WC run on rock salt TbN, (001) facet, 4.9 Å thick layer finished: net spin moment = 3.02 μB/atom
RPBE run on orthorhombic Ca3AsSb (Pmm2, No. 25) finished: calculated minimum direct band gap = 0.902 eV
SCAN run on cubic Sn4SbAs3 (Pm-3m, No. 221) (remark: doubtful: it includes the strain energy of another functional's geometry) finished: formation energy from the elements = 0.03 eV atom⁻¹
DFT (PBEsol) run on orthorhombic CdCl2 (Pnnm, No. 58) finished: static k value = 11.7
r2SCAN meta-GGA run on Zr3Pt4Sb4 (P-43m) finished: volumetric mass density = 10.00 g/cm^3, E_coh per atom = 5.53 eV atom⁻¹
rev-vdW-DF2 run on orthorhombic NbI2Cl2 (Immm, No. 71) finished: atomic volume = 29.9 Å^3/atom
r2SCANh run on rhombohedral Lu2SeF4 (R-3m, No. 166) finished: formation energy from the elements = -3.84 eV atom⁻¹
r2SCAN meta-GGA run on rhombohedral VTaBa3O8 (R3m, No. 160) finished: volumetric mass density = 5.89 g/cm^3, decomposition energy ΔEd (compound minus competing phases) = 37 meV atom⁻¹, E_coh per atom = 6.35 eV atom⁻¹
r2SCAN meta-GGA run on cubic TcNaO3 (Pm-3m, No. 221) finished: maximum local moment m_max = 0.56 Bohr magnetons, net magnetization = 0.00 T, modulus of the electron spin polarization P(EF) = 0.0 %, energy advantage of parallel spin alignment over the best alternative arrangement = -28 meV per magnetic atom
DFT (PBE) run on V3N (P6322) (remark: doubtful: it includes the strain energy of another functional's geometry) finished: formation energy from the elements = -0.69 eV atom⁻¹
rev-vdW-DF2 run on rhombohedral Ti2LaNaO6 (R3, No. 146) finished: calculated E_gap = 2.34 eV
HSE06+D3 run on CdO (Fm-3m) finished: formation energy from the elements = -1.09 eV atom⁻¹ [observed: formation enthalpy -61.7 kcal/mol, or -1.34 eV/atom (monteponite, 298 K)]
DFT (PBEsol) run on BeZnSeTe (P3m1), -0.5% biaxial strain in the (0001) plane finished: atomic volume = 22.0 Å^3/atom
r2SCAN meta-GGA run on hexagonal Pb2CdRh3 (P6/mmm, No. 191) finished: volumetric mass density = 11.28 g/cm^3, E_coh per atom = 3.96 eV atom⁻¹, density of states at the Fermi level = 0.66 per eV per atom
r2SCAN meta-GGA run on NiThN2 (P4/mmm) finished: formation energy from the elements = -1.06 eV atom⁻¹
r2SCAN+rVV10 run on orthorhombic Zn2MnP2 (Fdd2, No. 43) finished: formation energy from the elements = -0.28 eV atom⁻¹